Simulation summary

## NiPd5Ag2 (space group P2/m)
HSE06 results
lowest zone-center optical phonon frequency (negative if imaginary): 56.28 1/cm

## bismuth indate (space group Cmc2_1)
HSE06 results
calculated smallest valence-to-conduction band separation at the same k-point: 3.15 eV